Simulation summary

PbTl5Si3 [Cmce] / r2SCAN meta-GGA / cell volume V (Z = 16) 3885 Å³
2H-MoTe2 [P63/mmc] / r2SCAN+rVV10 / cell volume V 154.7 Å³ / number of formula units Z 2
Cu3BaO4 [Cmmm] / DFT (PBEsol) / cell volume V 235.3 Å³ / number of formula units Z 2
AlCuSi2O6 [R32] / r2SCAN meta-GGA / cell volume V (hexagonal axes) 247.4 Å³ / number of atoms in the cell 30